Q: What does r2SCAN-L give for CdMg₂N₂ (I4/mmm, No. 139)?
A: The unit cell volume is 128.3 Å³, the number of formula units Z is 2 and the volume per atom is 12.83 Å³.

Q: What does DFT (PBEsol) give for LuCuOTe (P4/nmm)?
A: The unit cell volume (Z = 2) is 139.3 Å³.

Q: What does r2SCAN meta-GGA give for CrGe₃ (Pmma, No. 51)?
A: The volume of the unit cell (32 atoms) is 645.4 Å³.

Q: What does r2SCAN meta-GGA give for Sc₅Sb₃O₁₂ (I4̄3m, No. 217)?
A: The unit cell volume is 1064 Å³, the number of formula units Z is 4 and the volume per atom is 13.30 Å³.

Task: estimate the r2SCAN meta-GGA result for Al₄Nb₂Zr (I4/mmm, No. 139).
Answer: unit cell volume (14 atoms) 245.3 Å³

Task: estimate the DFT (PBE) result for Hg₅CdTe₆ (C2, No. 5).
Answer: unit cell volume 795.9 Å³, number of atoms in the cell 24 and volume per atom 33.16 Å³

Q: What does HSE06 hybrid DFT give for delafossite AlAgO₂ (R3̄m, No. 166)?
A: The volume of the conventional unit cell (hexagonal axes) is 132.4 Å³ and the number of atoms in the cell is 12.

Task: estimate the HISS result for Y2CoIr2Pd (C2/m) (remark: not the ground state).
Answer: unit cell volume (12 atoms) 212.5 Å³

Task: estimate the HSE06 hybrid DFT result for LaSbS₂Br₂ (P2₁/c, No. 14).
Answer: unit cell volume 1461 Å³ and number of atoms in the cell 48

Q: What does r2SCAN+rVV10 give for TaN (P6₃/mmc, No. 194)?
A: The unit cell volume is 43.00 Å³ and the number of formula units Z is 2.

Q: What does HSE06+D3 give for AlScTe₃ (Cmc2₁, No. 36)?
A: The volume of the conventional unit cell (20 atoms) is 587.8 Å³.

Q: What does r2SCAN meta-GGA give for KNaN₂O₄ (Pmm2, No. 25)?
A: The unit cell volume is 126.9 Å³ and the number of formula units Z is 1.

Task: estimate the PET-OMat-S (machine-learned potential) result for PuBr₃ (P6₃/m, No. 176).
Answer: unit cell volume (Z = 2) 244.4 Å³ and volume per atom 30.55 Å³

Q: What does DFT (PBEsol) give for BiSn₄Mg₂As₃ (Cm, No. 8)?
A: The cell volume (20 atoms) is 507.5 Å³.

Q: What does SevenNet-l3i5 (machine-learned potential) give for Au₃RbPBr (P3m1, No. 156)?
A: The cell volume (6 atoms) is 189.6 Å³.

Task: estimate the r2SCAN meta-GGA result for Ta6Au5C4 (P-3m1).
Answer: volume of the unit cell (15 atoms) 218.4 Å³

Task: estimate the r2SCAN meta-GGA result for Pd₃LaH (Pm3̄m, No. 221).
Answer: conventional cell volume 77.00 Å³, number of formula units Z 1 and volume per atom 15.40 Å³

Task: estimate the r2SCAN meta-GGA result for Sc2ZnN (P4/nmm).
Answer: unit cell volume (Z = 2) 120.5 Å³

Task: estimate the r2SCAN meta-GGA result for Al₂PN (I4̄2d, No. 122).
Answer: unit cell volume (Z = 4) 234.4 Å³

Task: estimate the PBE+U result for V₃Ca₅O₁₂ (P1̄, No. 2).
Answer: unit cell volume (Z = 1) 237.6 Å³ and volume per atom 11.88 Å³

Task: estimate the vdW-DF result for SnTiS₂Se₂ (C2/m, No. 12).
Answer: conventional cell volume (12 atoms) 314.4 Å³ and volume per atom 26.20 Å³

Task: estimate the r2SCAN meta-GGA result for Sn₂Au₂Ba (I4/mmm, No. 139).
Answer: cell volume (10 atoms) 268.2 Å³ and volume per atom 26.82 Å³

Task: estimate the r2SCAN meta-GGA result for Zn2O(SeO3) (P213).
Answer: volume of the unit cell (Z = 8) 733.0 Å³

Task: estimate the DFT (PBE) result for Sr₂Cs₅Sb₃ (I4/mmm, No. 139).
Answer: unit cell volume 1004 Å³ and number of formula units Z 2